Simulation summary

At the r2SCAN meta-GGA level, ordered MgHf₀.₅Zr₀.₅N₂ in P2/m, no. 10 shows a gap slope with pressure of -8.7 meV/GPa, a calculated gap slope with log volume of 1.68 eV, a calculated least direct gap slope with log volume of 1.68 eV and a hydrostatic bulk modulus of 192 GPa.
At the r²SCAN+rVV10 level, VBi₄Te₇ in P3̄m1, no. 164 shows a gap slope with pressure of 35.5 meV/GPa, a calculated gap slope with log volume of -1.04 eV, a calculated least direct gap slope with log volume of -0.01 eV, a log moment slope with log volume of 0.03 and a hydrostatic bulk modulus of 29.3 GPa.
At the r2SCAN meta-GGA level, WCa₃O₆ in P2₁/c, no. 14 shows a gap slope with pressure of 11.6 meV/GPa, a calculated gap slope with log volume of -1.53 eV, a calculated least direct gap slope with log volume of -0.76 eV and a hydrostatic bulk modulus of 131 GPa.
According to r2SCAN meta-GGA, Pb₂TeO₅ in C2/c, no. 15 has a gap slope with pressure of 2.8 meV/GPa, a calculated gap slope with log volume of -0.22 eV, a calculated least direct gap slope with log volume of -0.23 eV and a hydrostatic bulk modulus of 78.1 GPa.
According to r2SCAN meta-GGA, AgGeNbO₅ in C2/c, no. 15 has a gap slope with pressure of -81.4 meV/GPa, a calculated gap slope with log volume of 6.82 eV, a calculated least direct gap slope with log volume of 6.44 eV and a hydrostatic bulk modulus of 83.8 GPa.
At the r2SCAN meta-GGA level, Sr2YbRuO6 in P21/c shows a gap slope with pressure of 10.3 meV/GPa, a calculated gap slope with log volume of -1.59 eV, a calculated least direct gap slope with log volume of -1.49 eV, a log moment slope with log volume of 0.08 and a hydrostatic bulk modulus of 154 GPa.
At the r²SCAN+U level, Fe₁₇O₁₈ in P1̄, no. 2 shows a gap slope with pressure of -8.8 meV/GPa, a calculated gap slope with log volume of 1.46 eV, a log moment slope with log volume of 0.11 and a hydrostatic bulk modulus of 165 GPa.
At the r²SCAN+rVV10 level, CuIn3Sb2Te2 in P-4m2 shows a gap slope with pressure of 87.3 meV/GPa, a calculated gap slope with log volume of -4.23 eV, a calculated least direct gap slope with log volume of -4.23 eV and a hydrostatic bulk modulus of 48.4 GPa.
At the r²SCAN+rVV10 level, C₁₁H₁₂O₅S in P1̄, no. 2 shows a gap slope with pressure of -70.2 meV/GPa, a calculated gap slope with log volume of 0.94 eV, a calculated least direct gap slope with log volume of 0.75 eV and a hydrostatic bulk modulus of 13.4 GPa.
According to r2SCAN meta-GGA, Li3NbO4 in Pmn21 has a gap slope with pressure of -47.2 meV/GPa, a calculated gap slope with log volume of 2.83 eV, a calculated least direct gap slope with log volume of 0.84 eV and a hydrostatic bulk modulus of 60.0 GPa.
At the r2SCAN meta-GGA level, RhSr₂F₈ in C2/m, no. 12 shows a gap slope with pressure of -3.5 meV/GPa, a calculated gap slope with log volume of 0.21 eV, a calculated least direct gap slope with log volume of 0.13 eV, a log moment slope with log volume of 0.07 and a hydrostatic bulk modulus of 60.5 GPa.
According to r2SCAN meta-GGA, Mg4GeSi in R-3m has a gap slope with pressure of -16.4 meV/GPa, a calculated gap slope with log volume of 0.93 eV, a calculated least direct gap slope with log volume of 0.60 eV and a hydrostatic bulk modulus of 57.0 GPa.
According to r2SCAN meta-GGA, Li₂SiAs₂ in Ibam, no. 72 has a gap slope with pressure of -56.2 meV/GPa, a calculated gap slope with log volume of 1.78 eV, a calculated least direct gap slope with log volume of 0.92 eV and a hydrostatic bulk modulus of 31.6 GPa.
At the r2SCAN meta-GGA level, Pb₅As₃O₁₂Cl in P6₃/m, no. 176 shows a gap slope with pressure of -22.4 meV/GPa, a calculated gap slope with log volume of 1.19 eV, a calculated least direct gap slope with log volume of 0.99 eV and a hydrostatic bulk modulus of 53.1 GPa.
According to r2SCAN meta-GGA, MoBa₃O₆ in R3̄, no. 148 has a gap slope with pressure of 15.6 meV/GPa, a calculated gap slope with log volume of -1.35 eV, a calculated least direct gap slope with log volume of -1.53 eV and a hydrostatic bulk modulus of 86.7 GPa.
At the r2SCAN meta-GGA level, phase Pi Al₃Si₂O₁₀H₃ shows a gap slope with pressure of 48.3 meV/GPa, a calculated gap slope with log volume of -6.54 eV, a calculated least direct gap slope with log volume of -8.01 eV and a hydrostatic bulk modulus of 135 GPa.
According to r2SCAN meta-GGA, SnCu₂BaS₄ in P3₁21, no. 152 has a gap slope with pressure of 45.8 meV/GPa, a calculated gap slope with log volume of -2.70 eV, a calculated least direct gap slope with log volume of -2.65 eV and a hydrostatic bulk modulus of 59.0 GPa.
According to r2SCAN meta-GGA, Sc₂O₅Se in P2₁/c, no. 14 has a gap slope with pressure of 16.0 meV/GPa, a calculated gap slope with log volume of -1.46 eV, a calculated least direct gap slope with log volume of -1.46 eV and a hydrostatic bulk modulus of 91.1 GPa.
According to r2SCAN meta-GGA, Sr₂GeO₄ in P2₁/m, no. 11 has a gap slope with pressure of 79.6 meV/GPa, a calculated gap slope with log volume of -4.60 eV, a calculated least direct gap slope with log volume of -4.60 eV and a hydrostatic bulk modulus of 57.7 GPa.
According to r2SCAN meta-GGA, Li2CuW2O8 in P-1 has a gap slope with pressure of -81.0 meV/GPa, a calculated gap slope with log volume of 5.87 eV, a calculated least direct gap slope with log volume of 5.11 eV, a log moment slope with log volume of 0.11 and a hydrostatic bulk modulus of 72.5 GPa.
According to r²SCAN+U, VMgO₃ in Pnma, no. 62 has a gap slope with pressure of -7.9 meV/GPa, a calculated gap slope with log volume of 1.54 eV, a log moment slope with log volume of 0.53 and a hydrostatic bulk modulus of 195 GPa.
According to r²SCAN+rVV10, Cd₅Rb₂As₄ in Cmcm, no. 63 has a gap slope with pressure of 65.7 meV/GPa, a calculated gap slope with log volume of -2.83 eV, a calculated least direct gap slope with log volume of -2.83 eV and a hydrostatic bulk modulus of 43.1 GPa.
According to r²SCAN+U, Fe₄MnZnO₈ in F4̄3m, no. 216 has a gap slope with pressure of -17.8 meV/GPa, a calculated gap slope with log volume of 3.18 eV, a calculated least direct gap slope with log volume of 3.18 eV, a log moment slope with log volume of 0.11 and a hydrostatic bulk modulus of 178 GPa.
At the r²SCAN+rVV10 level, C₁₆H₈O₈Th in C2/c, no. 15 shows a gap slope with pressure of -32.2 meV/GPa, a calculated gap slope with log volume of 0.58 eV, a calculated least direct gap slope with log volume of 0.58 eV and a hydrostatic bulk modulus of 18.1 GPa.